r²SCAN + spin-orbit coupling run on Fe3Al2Si3 (P-1) (remark: The undoped crystal's own electrons and holes change the coefficient by 10 μV/K or more up to 10¹⁹ per cm³ at 600 K and up to 10²⁰ at 900 K, and the second set's often at heavier doping and lower temperature too. Those values hang on the gap, and on giving electrons and holes the same relaxation time. HSE06 gives these bands a gap of 1.00 eV) finished: undoped conductivity over relaxation time (300 K) = 0.0020 ×10¹⁸ per Ω m s, undoped conductivity over relaxation time (600 K) = 0.29 ×10¹⁸ per Ω m s, undoped conductivity over relaxation time (900 K) = 1.7 ×10¹⁸ per Ω m s
r²SCAN run on orthorhombic Zn2InTaN4 (Pmn2_1) finished: theoretical least direct gap = 2.31 eV, theoretical band gap with spin-orbit coupling = 2.14 eV
r²SCAN run on monoclinic Cr4As3(100) (Cm), As-terminated, with Cr beneath finished: work function = 4.86 eV
r²SCAN run on ZrTi3Pd12 (P4/mmm) finished: mean Bader basin volume (Zr) = 12.3 Å³, mean Bader basin volume (Ti) = 9.7 Å³, mean Bader basin volume (Pd) = 16.6 Å³